crystal & symmetry & system & theory & remark & result \\
\hline
cesium tetrafluorobromate (CsBrF4) & Immm & - & DFT-r2SCAN & - & maximum polar-mode LO frequency ω_LO 567 cm⁻¹ \\
chalcopyrite copper aluminum diselenide & - & (101) slab, Se termination above Al, Se and Al and, on the other side, Cu termination above Se and Cu & DFT-r2SCAN & - & surface energy γ̄ (mean of top and bottom surfaces) 0.48 J/m²; azimuthally averaged mean surface stress (tensile > 0) 0.0 N/m \\
CrSn(SO4)2 & C2/m & - & r2SCAN+U & - & distance to the convex hull 171 meV/atom; density 3.71 g/cc; ΔH_f (incl. SOC) -1.588 eV/atom \\
V4WAl & Cmmm & - & DFT-r2SCAN & - & V_zz(W) -15.4 ×10²¹ V/m²; EFG asymmetry (W) 0.42; V_zz(Al) -0.32 ×10²¹ V/m²; EFG asymmetry (Al) 0.81; Al NQCC (absolute value) 1.13 MHz; frequency of the uppermost Al NQR line 0.307 MHz \\
Sr2InReO6 & P2_1/c & - & DFT-r2SCAN & - & modulus of rigidity (G) 68.1 GPa; E-modulus 179 GPa; Poisson's ratio σ 0.32; density 7.20 g/cc; incompressibility K 162 GPa; Ranganathan–Ostoja-Starzewski anisotropy index 0.15 \\
Rb3Al2P3 & P2_1/m & - & r2SCAN+rVV10 & - & energy separation between the two highest valence bands 0.20 eV \\
Ba2La3S6 & C2/m & - & r2SCAN+rVV10 & - & luminous transmittance of a 10 nm thick film 90 %; hyperbolic spectral bandwidth Δ(ħω) 0.00 eV; absorptive part ε_2 of the interband dielectric function averaged from 800 to 2500 nm 0.38 \\
Pnma BiCuS2(001) on Cmcm SnSe(010) & - & - & r2SCAN+rVV10 with HSE06 band edges & - & valence band lineup (film measured from the substrate) -1.08 eV \\
Hf2ZrTaN & P4/mmm & - & DFT-r2SCAN & - & E_form -0.75 eV/atom \\
In2SnSe & I-42d & - & DFT-HSE06 & - & E_form -0.27 eV/atom \\
amorphous Ga10Ge10Te58Se22 & - & - & r2SCAN with HSE06's shift & a learned potential made the glass; this method failed a lab check: Tauc gap, between like materials & theoretical optical gap E_opt from Tauc extrapolation 0.855 eV \\
Ag4OF2 & C2/m & - & DFT-r2SCAN & - & elastic stiffness C46 -2.1 GPa \\
Nb3AlN & Cmcm & - & r2SCAN+SOC & - & atomic volume 14.7 Å³/atom \\
RbYVBr6 & P-31c & - & r2SCAN+SOC & - & V orbital magnetic moment (spin quantization axis along c) -0.008 μB; μ_orb of V (spins ∥ [1 −1 0]) -0.008 μB \\
Ti3GaC2 & P63/mmc & - & HSE06+SOC & - & S_a (undoped, 300 K) 8 μV/K; S_a (undoped, 600 K) 16 μV/K; S_a (undoped, 900 K) 21 μV/K \\
LaFeSe3 & Pnma & spin-polarized, FM & DFT-PBEsol & - & E_form -1.07 eV/atom \\
InGa2AlO6 & P-1 & - & DFT-r2SCAN & - & magnetization M 0.00 μB per atom \\
MgZnO2 & P3m1 & -1% biaxial strain in the (0001) plane & DFT (LDA) & - & atomic volume 11.4 Å³/atom \\
indium oxyhydroxide (InO(OH)) & Pmn2_1 & 300 K & DFT-r2SCAN & - & phonon frequency below which 50% of the heat is carried for a grain size of 100 nm 100 cm⁻¹; phonon frequency below which 90% of the heat is carried for a grain size of 100 nm 193 cm⁻¹ \\
InGaB2As4 & Amm2 & - & DFT-HSE06 & - & effective mass of electrons 0.23 mₑ \\
AgCrHfS4 & Imma & 300 K & DFT-r2SCAN & - & Λ_median of heat-carrying phonons 41 nm; median phonon group velocity (heat-carrying modes) 2.2 km s⁻¹; thermal-conductivity-weighted median phonon lifetime 21 ps \\
TaMoVCrC2 & Pm & 1/1 superlattice & DFT-HSE06 & - & E_form -0.18 eV/atom \\
Na3SmDy2Se6 & C2/m & - & r2SCAN+rVV10 & 4f levels left out & distance to the convex hull 1 meV/atom; density 5.55 g/cc \\
MgGe4O9 & C2 & - & DFT-HSE06 & - & lowest optical phonon frequency at Γ (imaginary shown as negative) -107.1 cm⁻¹ \\